DFT results

Nb4Ir5In intermetallic (P4/mmm)
functional: r²SCAN
ρλ along the worst axis: 11.3 ×10⁻¹⁶ Ω m²

Mg6Cu2Ag intermetallic (Immm)
functional: r²SCAN
ρλ along the worst axis: 19.0 ×10⁻¹⁶ Ω m²

CaRhIrGa2 intermetallic (P4/nmm)
functional: r²SCAN
ρλ along the worst axis: 34.8 ×10⁻¹⁶ Ω m²

V2Ir9Pt intermetallic (P4/mmm)
functional: r²SCAN
ρλ along the worst axis: 16.3 ×10⁻¹⁶ Ω m²

dysprosium zinc germanide (Dy4Zn5Ge6) (Cmc21)
functional: r²SCAN
ρλ along the worst axis: 207 ×10⁻¹⁶ Ω m²

Sc3Ni8Cu intermetallic (R3m)
functional: r²SCAN
ρλ along the worst axis: 13.1 ×10⁻¹⁶ Ω m²

Ge12Si17P3 (P1)
functional: r²SCAN
ρλ along the worst axis: 79.6 ×10⁻¹⁶ Ω m²

PdPt2In4 (R-3m)
functional: r²SCAN
ρλ along the worst axis: 13.2 ×10⁻¹⁶ Ω m²